Calculated properties

* Mg₂MnWO₆ in P2₁/c, no. 14, no spin: DFT (PBEsol) ΔE vs. FM start 998.6 meV per Mn atom